MACE-MPA-0 (machine-learned potential) run on V2BaAs2O11 in R-3m, on the lattice of BaTa2As2O11 finished: lowest zone-center optical phonon frequency (negative if imaginary) = -421.0 cm-1
r2SCAN run on MnTi4 in I4/m finished: rigidity modulus = 46 GPa, Young's modulus = 125 GPa
r2SCAN run on Li2Al2Si4O11(OH)2·H2O in P1 finished: Pugh ratio (K/G) = 1.41, P-wave velocity V_P = 6.47 km s⁻¹, transverse elastic wave velocity v_t = 3.91 km s⁻¹, mean sound velocity v_m = 4.32 km s⁻¹, Debye temp. = 575 K, glass limit of κ_lat = 1.6 W/(m K)
r2SCAN run on AlPt3Y2Si4 in P-4m2 finished: per-atom electron population of the occupied Y(4d) states = 2.2, occupied Y 4d band centre relative to E_F = -3.01 eV, per-atom electron population of the occupied Pt(5d) states = 8.9, occupied Pt 5d band centre relative to E_F = -4.73 eV, per-atom electron population of the occupied Al(3p) states = 2.2, occupied Al 3p band centre relative to E_F = -4.94 eV
r2SCAN run on Cu4Ti3Si2 in P-62m finished: formation energy per atom = -0.4 eV per atom
r2SCAN run on Ru5Zr4Mg in P4/mmm finished: Zr–Ru nearest-neighbor distance = 2.72 Å, Mg–Ru nearest-neighbor distance = 2.80 Å
r2SCAN run on PdLaGe3 in I4mm finished: resistivity–mean free path product along the worst axis = 44.2 ×10⁻¹⁶ Ω m²
r2SCAN + SOC run on AlLaGe in I41md, p-type conduction (remark: The undoped crystal's own electrons and holes change the coefficient by 10 μV/K or more up to 10²⁰ per cm³ at 300 K, up to 10²¹ at 600 K and up to 10²¹ at 900 K, and the second set's often at heavier doping and lower temperature too. Those values, of which some even have their sign reversed, hang on the overlap, and on giving electrons and holes the same relaxation time. r2SCAN can close a real gap. HSE06 gives these bands no gap) finished: S (600 K, doping 1e+18 cm⁻³) = 1 μV K⁻¹, S (600 K, doping 1e+19 cm⁻³) = 3 μV K⁻¹, S (600 K, doping 1e+20 cm⁻³) = 20 μV K⁻¹, S (600 K, doping 1e+21 cm⁻³) = 65 μV K⁻¹